First-principles data

Crystal; Symmetry; Case; measured; Functional; Remark; Result
CaZrO₃(001) (orthorhombic perovskite structure) with a Re(0001) overlayer; -; -; -; r2SCAN+rVV10 with HSE06 band edges; -; electron Schottky barrier 1.62 eV
tetragonal K₃Na₂AuO₂Te; P4̄m2; +2% biaxial strain in the (001) plane, other dimensions held; -; HSE06 hybrid DFT; -; calculated band gap Eg 2.7 eV
Na2Pt(OH)6; P-3; -; -; r2SCAN+rVV10 and r2SCAN; -; "electron Fröhlich parameter αe 3.20; electron-polaron binding energy Eb 204 meV; Fröhlich coupling constant α for holes 4.80; polaronic binding energy of a hole 311 meV; ⟨ħω_LO⟩ 61 meV"
monoclinic KGeH₃; P2₁/m; -; -; r2SCAN meta-GGA; -; average distance from K to its 9 nearest neighbors 2.888 Å
CsCuScTe3; P21/m; -; -; r2SCAN+rVV10; -; "distance between the nearest copper and tellurium atoms 2.59 Å; distance between the nearest scandium and tellurium atoms 2.89 Å; distance between the nearest cesium and tellurium atoms 3.77 Å"
monoclinic Rb₂TeBrCl₅; Cm; -; -; SevenNet-l3i5 (machine-learned potential); -; K0 8 GPa
rhombohedral In₂AlVO₆; R3; at 600 K; -; r2SCAN+U; -; "median mean free path of heat-carrying phonons 22 nm; median speed of heat-carrying phonons 3.4 km/s; thermal-conductivity-weighted median phonon lifetime 5.4 ps"
Ni2Te3O8; C2/c; u: 7.0, double counting: following, bands: r2scan, kelvin: 600; -; r2SCAN+DMFT at 600 K with U = 7 eV, paramagnetic; -; "band gap of the paramagnetic state from DMFT 4.1 eV; largest long-time local moment (z component, paramagnetic DMFT) 1.86 Bohr magnetons; largest equal-time local moment along one axis in DMFT 1.90 Bohr magnetons"
rhombohedral Tl₃Np₃TiS₈; R3̄m; -; -; r2SCAN+rVV10; -; "local magnetic moment on Np 3.50 Bohr magnetons; local magnetic moment on Ti 0.42 Bohr magnetons"
orthorhombic NbVMo₂; Pmma; -; -; r2SCAN meta-GGA; -; "absorption cross section per unit volume of a small sphere in water from 400 to 700 nm 11 μm²/μm³; absorption cross section per unit volume of a small sphere in water from 700 to 1350 nm 3.7 μm²/μm³"
rhombohedral Mn₃Fe₂Co₂; R3̄m; -; -; MEAM (force field); -; minimum optical phonon frequency ω_min at the Γ point (imaginary modes negative) 46.87 cm-1
AlWO4; C2/m; (31-1) surface; -; r2SCAN+U; -; surface energy γ 1.5 J/m^2
tetragonal Ca₂Mn₃CuGe₄; P4̄m2; -; -; r2SCAN meta-GGA; metallic, and in good metals electrons carry most of the heat; "Pugh's ductility index (B/G) 1.50; P-wave velocity VP 5.04 km/s; transverse elastic wave velocity vt 3.00 km/s; average sound speed v_avg 3.32 km/s; Debye characteristic temperature 373 K; minimal lattice thermal conductivity (k_min) 0.88 W/mK"
cubic CaSn₃; Pm3̄m; -; -; PBEsol + spin-orbit coupling; -; intrinsic resistivity at 300 K 22 micro-ohm cm
KCrH2F6; C2/c; -; -; r2SCAN+U; -; "distance between the nearest hydrogen and fluorine atoms 0.97 Å; distance between the nearest chromium and fluorine atoms 1.87 Å; distance between the nearest potassium and fluorine atoms 2.64 Å"
rhombohedral Li₂Ta₂TeO₉; R3c; -; -; r2SCAN, from the elastic constants; -; "vL (polycrystal) 6.64 km/s; polycrystalline shear wave velocity vs 3.98 km/s; Debye characteristic temperature from elastic data 596 K"
triclinic SrAg₂InF₈; P1̄; -; -; r2SCAN meta-GGA; -; "formation energy relative to the convex hull 52 meV per atom; atomization energy per atom 3.91 eV/atom; D_calc 5.56 g/cm3"
monoclinic Ba₂Mg(OH)₆; P2₁/c; -; -; r2SCAN meta-GGA; -; "principal EFG component Vzz at the Ba site -5.98 ×10²¹ V/m²; EFG asymmetry parameter η at the Ba site 0.49; Ba NQCC (absolute value) 34.1 MHz; highest nuclear quadrupole resonance frequency of barium 17.7 MHz; principal EFG component Vzz at the Mg site -0.97 ×10²¹ V/m²; EFG asymmetry parameter η at the Mg site 0.62"
amorphous IZO (In:Zn = 57:43); -; -; -; r2SCAN+rVV10; a learned potential made the glass; "material density 6.412 g/cm3; elastic modulus 99.312 GPa; mean cationic coordination number ⟨CN⟩ 4.969; bond length (mean) 2.099 Å; ΔEf -1.674 eV/atom"
rhombohedral Ta₄Nb₂Mn₇H₃; R32; -; -; r2SCAN meta-GGA; -; V/N 13 Å3/atom
1T-HfS₂; P3̄m1; -; bulk modulus 31.9 GPa; r2SCAN+rVV10; -; "bandgap pressure coefficient αP -145 meV/GPa; calculated volume deformation potential of the band gap aV 4.27 eV; calculated logarithmic volume derivative of the minimum direct bandgap 2.00 eV; bulk modulus (K) 29.6 GPa"
triclinic Al₂SnSi₃O₁₁; P1; -; -; rVV10; doubtful: the cell and its end members may not have kept one structure; mixing energy relative to Al₂Si₄O₁₁ and Al₂Sn₄O₁₁ in the P1̄ structure 64.52 meV per atom
monoclinic Ba₂Zr₃O₈; C2/m; positive charge carriers (holes); -; HSE06 + spin-orbit coupling; -; "maximum S²σ/τ at 300 K 22 ×10¹⁰ W/(m K² s); maximum S²σ/τ at 600 K 31 ×10¹⁰ W/(m K² s); maximum S²σ/τ at 900 K 32 ×10¹⁰ W/(m K² s)"
orthorhombic TiV₂Co; Immm; -; -; r2SCAN meta-GGA; -; "imaginary part of the interband dielectric function at 0.5 eV 40; imaginary part of the interband dielectric function at 0.75 eV 40; imaginary part of the interband dielectric function at 1 eV 41; imaginary part of the interband dielectric function at 1.25 eV 38; imaginary part of the interband dielectric function at 1.5 eV 37; imaginary part of the interband dielectric function at 2 eV 30"